First-principles data

| crystal | symmetry | case | functional | remark | result | experiment |
|---|---|---|---|---|---|---|
| orthorhombic CoNbGe | Pnma, #62 | - | r2SCAN meta-GGA | - | g(EF) 0.32 per eV per atom | - |
| CuGaSeS | I212121 | - | HSE06 hybrid DFT | - | computed smallest direct gap 1.80 eV | CuGaSeS (I-42d): optical gap = 1.92 eV (absorption) |
| Al2Te2Se | Imm2 | - | r²SCAN+rVV10 and r²SCAN | - | elastic stiffness C44 22.2 GPa; elastic stiffness C55 22.7 GPa; elastic stiffness C66 9.0 GPa | - |
| rhombohedral TiMnS₃ | R3̄, #148 | - | r²SCAN shifted to the HSE06 gap | - | real part of the refractive index at 589 nm with the electric field perpendicular to c 4.59; refractive index along the c axis at 589 nm 4.37 | - |
| cubic GaAuBa | P2₁3, #198 | (001) face, t_film = 6.9 Å | r²SCAN+SOC | doubtful: it includes the strain energy of another functional's geometry | surface energy γ 0.76 J/m2 | - |
| monoclinic Mo₄BiCs₅O₁₆ | C2/c, #15 | Bi_Mo center, 8f site at (0.21, 0.31, 0.64), most favorable growth conditions for the defect | r²SCAN with HSE06 band edges | - | E_form at the VBM (q = 0) 3.82 eV; E_form at the VBM (q = -1) 5.72 eV | - |
| hexagonal ZrO | - | partner: Pt(111), face: (1 0 1) | r²SCAN+rVV10 | - | r2SCAN+rVV10 work of adhesion Wad with Pt(111) 4.07 J/m2; adhesion-to-cohesion ratio for contact with platinum (111) at the r²SCAN-rVV10 level 0.96; Pt(111) interface energy σ_int from r2SCAN+rVV10 -0.02 J/m2 | - |
| BaPd(SO4)2 | C2/m | - | r²SCAN with spin–orbit coupling | The undoped crystal's own electrons and holes change the coefficient by 10 μV/K or more up to 10¹⁸ per cm³ at 900 K, and the second set's often at heavier doping and lower temperature too. Those values hang on the gap, and on giving electrons and holes the same relaxation time. r2SCAN usually makes a gap too narrow. HSE06 gives these bands a gap of 3.32 eV; The holes are so heavy that they may hop rather than move in bands, which the calculation assumes | intrinsic electron or hole concentration at 900 K 8.4e+16 cm^-3 | - |